Computed values

With PBEsol, we obtain for lithium arsenide (P6_3/mmc) (+2% strain applied along the [0001] axis) a lowest optical phonon frequency at Γ (imaginary shown as negative) of 81.03 cm-1, a lattice thermal conductivity at room temperature, averaged over x, y and z of 2.995 W/m-K, a κph(300 K) perpendicular to the c axis of 3.080 W/m-K, a c-axis lattice thermal conductivity at room temperature of 2.824 W/m-K and a lattice thermal conductivity (κxx + κyy + κzz)/3 at room temperature with one isotope per element of 3.005 W/m-K.

With PBEsol on HSE06 bands + SOC, we obtain for zinc silicon nitride (R-3m) (+3% strain applied along the [1-100] axis) (remark: doubtful) an orientation-averaged electron mobility at room temperature of 123.3 cm²/Vs, an electron mobility along the stress direction at room temperature of 131.7 cm²/Vs and an average μe perpendicular to the stress direction at room temperature of 119.1 cm²/Vs.

Calculations on CdHgTe2 (P3m1) with r2SCAN+D3(BJ) yield a G_Hill of 13.45 GPa, an isotropic Young's modulus in the Voigt–Reuss–Hill (VRH) scheme of 36.47 GPa, a C11 of 61.37 GPa, a C12 of 36.05 GPa and a C13 of 28.01 GPa.

With PET-OMat-S (machine-learned potential), we obtain for NbSiC2 (P6_3mc) a heat of formation of 0.14 eV per atom.

With PBEsol with the coupling to phonons, we obtain for Zr3Te2 (I4/mmm) a Sommerfeld constant γ of 8.07 mJ/(mol K²).

Calculations on Mn3SiN4 (I-42m) with r²SCAN yield a net magnetic moment μ of 0.38 μ_B/atom.

Calculations on NbCoTe2 (P2_1/c) with PBEsol+DMFT at 600 K with a fixed double counting yield a magnetic-ion contribution to the states at the poorer edge of the DMFT gap (0 if there is no gap or a wide band sets it) of 0.0 %.

Calculations on Pb2GeS4 (P2_1) with r2SCAN, of the electrons alone, at long wavelengths yield a Δn of 0.143 and an index of refraction of 2.789.

Calculations on GaIrLi2 (F-43m) with r²SCAN yield a ρ of 8.74 g/cm^3, a cohesion energy of 3.73 eV per atom and a DOS at the Fermi level of 0.27 per eV per atom.

With r2SCAN+rVV10, we obtain for cesium magnesium iodide (P6_3/mmc) a volume of 40.1 Å3/atom.

Calculations on half-Heusler TiCoSb (F-43m) (+2.4% biaxial strain in the (001) plane, other dimensions held) with GW (G0W0@PBE) yield a theoretical smallest direct gap of 1.923 eV.

Calculations on AlBP2 (R3m) (uniaxial [11-20] strain of +2%, laterally clamped) with LDA yield a theoretical band-gap energy of 0.36 eV.